[r2SCAN] Sc2Pd6Ga [R-3m, rhombohedral]: unit-cell volume (hexagonal axes) = 453.9 Å³, number of atoms in the cell = 27
[PET-OMat-S (machine-learned potential)] rhombohedral Bi [R-3m]: conventional cell volume (hexagonal axes, 6 atoms) = 220.1 Å³